According to DFT (r2SCAN), CuLa₅GeS₄ [R3m] has a unit-cell volume (hexagonal axes) of 814.8 Å³ and a number of atoms in the cell of 33. At the SevenNet-0 (machine-learned potential) level, ZnInMg₅ [P4/mmm] shows a unit-cell volume (Z = 1) of 160.3 Å³ and a volume per atom of 22.90 Å³. At the OFR2 level, LaMgNO [Pca2₁] shows a unit-cell volume of 246.5 Å³ and a number of formula units Z of 4. At the r2SCAN+rVV10 level, MgSe (magnesium selenide) [I4̄3m] shows a unit-cell volume of 523.4 Å³ and a number of atoms in the cell of 16. At the r2SCAN+U level, CuLuO₃ [Pnma] shows a unit-cell volume of 209.2 Å³ and a number of formula units Z of 4. According to DFT (r2SCAN), Hf2Pt3Ag [P4mm] has a unit-cell volume of 104.6 Å³, a number of formula units Z of 1 and a volume per atom of 17.43 Å³. According to PET-OMat-S (machine-learned potential), ZnCaBaSb₂ [Cmc2₁] has a unit-cell volume of 643.1 Å³ and a number of atoms in the cell of 20. According to r2SCAN+rVV10, chalcopyrite FeAgSe₂ [I4̄2d] has a unit-cell volume of 377.6 Å³ and a number of formula units Z of 4.